Calculated properties

SnPtS2Se2 (C2/m, #12); vdW-DF3-opt2; unit cell volume: 276.6 Å³; number of formula units Z: 2